{"formula": "SrCeCuSe2S", "sg": "Cmcm", "xc": "r2SCAN+rVV10", "magnetic moment [μB per formula unit]": 0.00}
{"formula": "RbCdS₂O₈", "sg": "No. 147", "xc": "r²SCAN", "magnetic moment [μB per formula unit]": 1.00}
{"formula": "Al₁₂Ba₇O₂₅", "sg": "No. 160", "xc": "HSE", "magnetic moment [μB per formula unit]": 0.00}
{"formula": "NiLaAs", "sg": "No. 187", "xc": "GGA-PBE", "magnetic moment [μB per formula unit]": 0.00}
{"formula": "Cr₅CuS₈", "sg": "No. 8", "xc": "r²SCAN", "magnetic moment [μB per formula unit]": 0.00}
{"formula": "Zr7N10", "sg": "C2/m", "xc": "r²SCAN", "remark": "the magnetic order is undecided", "magnetic moment [μB per formula unit]": 0.00}
{"formula": "AlLiSiS₄", "sg": "No. 7", "xc": "r²SCAN", "magnetic moment [μB per formula unit]": 0.00}
{"formula": "P₄S₆", "sg": "No. 11", "xc": "r2SCAN+rVV10", "magnetic moment [μB per formula unit]": 0.00}